First-principles data

According to r2SCAN+rVV10, ullmannite-type IrSbSe in #198 (anion: Se) has a ΔE_hydrolysis (to H2Se) of 1.51 eV per H₂O.